triclinic RuC₄O₄F₆ (P-1) / r2SCAN+rVV10 / total magnetic moment per atom 0.1 Bohr magnetons per atom